When Lu2Fe2Ge2C (space group C2/m) is calculated with r²SCAN, the shear modulus is 72 GPa and the Young's modulus is 178 GPa.
When antisite Zn on the Cu sublattice (ZnCu) in AgCuZnSnTe4 (space group I-4) (in the growth that favours it most) is calculated with r²SCAN+rVV10 with HSE06 band edges, the formation energy with Fermi level at valence band top (charge +1) is 0.15 eV and the formation energy with Fermi level at valence band top (charge 0) is 0.58 eV.
When Ba2MgZn5 (space group P1) is calculated with r²SCAN, the mean Bader charge (Ba) is 1.13 e, the mean Bader charge (Mg) is 1.10 e and the mean Bader charge (Zn) is -0.67 e.
When Pt3Bi2Se2 (space group I213) is calculated with r²SCAN+SOC (remark: The undoped crystal's own electrons and holes change the coefficient by 10 μV/K or more up to 10²¹ per cm³ at 300 K, up to 10²¹ at 600 K and up to 10²¹ at 900 K, and the second set's often at heavier doping and lower temperature too. Those values, of which some even have their sign reversed, hang on the overlap, and on giving electrons and holes the same relaxation time. r2SCAN can close a real gap. HSE06 gives these bands no gap), the undoped conductivity over relaxation time (300 K) is 140 ×10¹⁸ per Ω m s, the undoped conductivity over relaxation time (600 K) is 140 ×10¹⁸ per Ω m s and the undoped conductivity over relaxation time (900 K) is 140 ×10¹⁸ per Ω m s.
We ran r²SCAN+rVV10 on Np(HPO3)2 (space group C2/m) and found that its cohesive energy is 5.32 eV/atom, its density is 4.46 g/cm³ and its formation energy with spin-orbit coupling is -2.269 eV/atom.
When Li2GdIO6 (space group R-3) is calculated with r²SCAN, the nearest neighbours (I–O) is 1.88 Å, the nearest neighbours (Li–O) is 1.96 Å and the nearest neighbours (Gd–O) is 2.31 Å.
We ran r²SCAN with HSE06 band edges on Cl on Se's site in TlPt2Se3 (space group P-3m1) and found that its unpaired electrons (charge +1) is 0.00, its unpaired electrons (charge 0) is 1 and its unpaired electrons (charge -1) is 0.00.
When Pt4Pd6LiAg (space group I4/mmm) is calculated with r²SCAN (remark: without LO-TO splitting), the top optical phonon is 331 cm-1.